First-principles data

TaNb5As2P4 (space group Imm2), -3% biaxial strain in the (001) plane / PET-OMAD-S (machine-learned potential) / lowest optical phonon at the zone centre (negative if imaginary): 53.89 cm⁻¹
tetragonal AgInS2 (101) covered by cubic CaS (100) / r²SCAN+rVV10 / work of separation: 0.434 J/m² / shortest distance across: 2.59 Å / interface dipole: -1.34 eV
paulmooreite (Pb2As2O5), at 300 K / r²SCAN / cubic forces at classical thermal displacements percent of harmonic: 17 / four phonon percent of heat carrying phonons scattering: 14 / tunnelling percent of conductivity: 24
rhombohedral Ag8SF6 (space group R-3) / r²SCAN with spin–orbit coupling (remark: The undoped crystal's own electrons and holes change the coefficient by 10 μV/K or more up to 10¹⁸ per cm³ at 300 K, up to 10²⁰ at 600 K and up to 10²⁰ at 900 K, and the second set's often at heavier doping and lower temperature too. Those values, of which some even have their sign reversed, hang on the gap, and on giving electrons and holes the same relaxation time. r2SCAN usually makes a gap too narrow. HSE06 gives these bands a gap of 1.08 eV) / undoped Seebeck coefficient (a, 300 K): -299 μV/K / undoped Seebeck coefficient (a, 600 K): -172 μV/K / undoped Seebeck coefficient (a, 900 K): -140 μV/K / undoped Seebeck coefficient (c, 300 K): -271 μV/K / undoped Seebeck coefficient (c, 600 K): -175 μV/K / undoped Seebeck coefficient (c, 900 K): -151 μV/K
CaSe (space group R3m) / r²SCAN+rVV10 / electron density of states mass: 1.5 m_e / effective density of conduction states at 300 K: 4.4e+19 per cm³ / distance to the next conduction band: 1.53 eV / hole mass: 0.59 m_e / hole density of states mass: 2.1 m_e / effective density of valence states at 300 K: 7.5e+19 per cm³
trigonal CdCoPuO6 (space group P-31c) / r²SCAN+U shifted to the HSE06 gap / refractive index at long wavelengths: 2.46 / electronic permittivity: 6.03 / refractive index at 589 nm: 2.66 / birefringence at long wavelengths: 0.269 / birefringence at 589 nm: 0.323 / onset of direct absorption at 1 per μm: 2.55 eV
Ba2Ir2SnSi (space group P4mm), 119Sn Mössbauer spectrum / r²SCAN+rVV10 / isomer shift against CaSnO3 or SnO2 (Sn): 1.80 mm/s / quadrupole splitting (Sn): 0.39 mm/s / field gradient Vzz (Sn): -4.65 ×10²¹ V/m² / field gradient's asymmetry (Sn): 0.00
tetragonal Sr2TiO4 (001) covered by hexagonal Re (0001), lattice match 2 / r²SCAN+rVV10 / shortest distance across: 1.87 Å / interface dipole: 3.66 eV
monoclinic Co3NiPd2 (space group Pm) / r²SCAN / bulk modulus: 200 GPa
monoclinic In2Te2S (space group C2/m), p-type carriers / HSE06 with spin–orbit coupling / highest power factor over relaxation time (300 K): 4.4 ×10¹⁰ W/(m K² s) / highest power factor over relaxation time (600 K): 9.5 ×10¹⁰ W/(m K² s) / highest power factor over relaxation time (900 K): 15 ×10¹⁰ W/(m K² s)
RuIr6Ni (space group P4/mmm) / HSE12s / theoretical band gap: 0.00 eV
tetragonal Sc4AuZn3 (space group P4/mmm) / r²SCAN / interband ε2 (3 eV): 11 / interband ε2 (5 eV): 7.9
rhombohedral Ti2WRh9 (space group R3m) / r²SCAN / density: 11.93 g/cm³ / energy above competing phases: 7 meV/atom / cohesive energy: 6.07 eV/atom / states at Fermi level: 0.63 per eV per atom
monoclinic ZnTiSiO5 (space group Cc), aluminum-on-zinc substitution, 1 in 4 / r²SCAN+D3(BJ)-ATM / theoretical widest gap near the Fermi level: 3.005 eV / theoretical gap between filled and empty levels: 0.438 eV
orthorhombic Ba4MgSi2N6 (space group Fddd), lanthanum-on-barium substitution, site 16g at 0.12 0.12 0.29 / r²SCAN with HSE06 band edges (remark: further charges may be stable) / transition level above valence band (+1/0): 2.53 eV / transition level below conduction band (+1/0): 0.02 eV
monoclinic Na2NiHfO4 (space group P2/m) / HSE06 / sizes of the largest moments within atomic spheres (Ni): 1.71 μB